{"formula": "LaGaTe2", "sg": "P21/m", "xc": "r2SCAN+rVV10", "bulk modulus [GPa]": 51}
{"formula": "Au₂P₂S₆", "sg": "C2/m", "xc": "r2SCAN+rVV10", "colour CIELAB (L*)": 54, "colour CIELAB (a*)": -2, "colour CIELAB (b*)": 1, "colour CIELAB (C*)": 2}
{"formula": "Cr(110) on MoC(10−10) (tungsten carbide structure)", "xc": "r2SCAN+rVV10", "work of separation [J/m²]": 5.40, "work of adhesion (at most twice the metal's surface energy) [J/m²]": 5.40, "contact angle [degrees]": 43.6, "spacing [Å]": 1.56}
{"formula": "CoSbS", "sg": "Pbca", "case": "at 300 K", "xc": "r2SCAN", "frequency below which heat is carried (50%) [cm-1]": 67, "frequency below which heat is carried (90%) [cm-1]": 132}
{"formula": "Ca₃TlN", "sg": "Pm-3m", "xc": "r2SCAN", "interband ε2 (0.5 eV)": 18, "interband ε2 (0.75 eV)": 14, "interband ε2 (1 eV)": 7.3, "interband ε2 (1.25 eV)": 5.3, "interband ε2 (1.5 eV)": 4.8, "interband ε2 (2 eV)": 5.3}
{"formula": "UHICl", "sg": "R3m", "xc": "r2SCAN+rVV10", "quadrupole coupling size (I) [MHz]": 155, "highest NQR line (I) [MHz]": 46.5, "field gradient Vzz (Cl) [×10²¹ V/m²]": -0.30, "field gradient's asymmetry (Cl)": 0.06, "quadrupole coupling size (Cl) [MHz]": 0.584, "highest NQR line (Cl) [MHz]": 0.292}
{"formula": "Ba₂AgAu", "sg": "Pmc2₁", "xc": "r2SCAN", "shear modulus [GPa]": 13.0, "Young's modulus [GPa]": 33.9, "Poisson ratio": 0.30, "density [g/cm³]": 6.93, "hydrostatic bulk modulus [GPa]": 28.8, "universal anisotropy index": 0.18}
{"formula": "La₃O₃(AsO₄)", "sg": "C2/m", "xc": "r2SCAN", "energy of formation [eV per atom]": -3.13}
{"formula": "Sr₂RhH₇", "sg": "C2/c", "xc": "r2SCAN", "energy of formation [eV per atom]": -0.62}
{"formula": "Ta₂O₃(TeO₃)₂", "sg": "P2₁/c", "case": "substitutional W on the Ta site, 4e (0.37, 0.0, 0.6)", "xc": "r2SCAN with HSE06 band edges", "remark": "further charges may be stable", "unpaired electrons (charge +1)": 0.00, "unpaired electrons (charge -2)": 1, "unpaired electrons (charge -3)": 0.00}
{"formula": "La2RhZn3", "sg": "Pmm2", "case": "Pd substituting for Rh, 1 in 4", "xc": "PBEsol", "density of states within about 0.4 eV of the Fermi level [states/eV per atom]": 0.732}
{"formula": "LaBiO2Te", "sg": "I4mm", "xc": "r2SCAN + SOC", "remark": "The undoped crystal's own electrons and holes change the coefficient by 10 μV/K or more up to 10¹⁸ per cm³ at 600 K and up to 10¹⁹ at 900 K, and the second set's often at heavier doping and lower temperature too. Those values hang on the gap, and on giving electrons and holes the same relaxation time. r2SCAN usually makes a gap too narrow. HSE06 gives these bands a gap of 1.01 eV", "undoped Seebeck coefficient with scattering by density of states (600 K) [μV/K]": -609, "undoped Seebeck coefficient with scattering by density of states (900 K) [μV/K]": -388}
{"formula": "ScSiSe₃", "sg": "R-3", "case": "evaluated at temperature T = 600 K", "xc": "r2SCAN+rVV10", "lattice thermal conductivity within one 100 nm grain (a) [W/(m K)]": 3.7, "lattice thermal conductivity within one 100 nm grain (b) [W/(m K)]": 3.7, "lattice thermal conductivity within one 100 nm grain (c) [W/(m K)]": 0.53}
{"formula": "MgGe₂O₅", "sg": "P-1", "case": "substitutional Al on the Mg site", "xc": "r2SCAN with HSE06 band edges", "transition level above valence band (+1/0) [eV]": 4.63, "transition level below conduction band (+1/0) [eV]": 0.03}
{"formula": "iron(III) fluoride", "sg": "Fd-3m", "case": "temperature: 300", "xc": "Boltzmann equation in PET-OMat, on a structure that the potential relaxed and DFT didn't", "remark": "without scattering by spins", "lattice thermal conductivity along b at 300 K by the Boltzmann equation in a learned potential [W/(m K)]": 4.81, "lattice thermal conductivity along c at 300 K by the Boltzmann equation in a learned potential [W/(m K)]": 4.81}
{"formula": "Sr2Pt2In", "sg": "Immm", "xc": "r2SCAN", "reflectance (450 nm) [%]": 38, "reflectance (550 nm) [%]": 50, "reflectance (633 nm) [%]": 51, "reflectance (650 nm) [%]": 51}